Computed values

Within DFT (r2SCAN), Ca2Pt3Ga (space group R-3m) is found to have a net spin moment of 0.00 μB per atom.